## MoMnFeZn [F-43m]
PBEsol+DMFT results
electronic heat capacity coefficient γ: 31.716 mJ/(mol K²)